DFT results

PET-OMat-S (machine-learned potential) run on hcp magnesium (P6₃/mmc, hexagonal) finished: unit-cell volume (2 atoms) = 45.34 Å³
r2SCAN+D3(BJ) run on fluorine (Pbca, orthorhombic) (remark: doubtful: it relaxed to a cell whose proportions differ from the given one's by over 8%) finished: unit cell volume = 230.4 Å³, number of atoms in the cell = 16, volume per atom = 14.40 Å³